compound	space group	method	calculated energy gap for one spin direction [eV]
Mn5PdS8	F-43m	HSE	1.77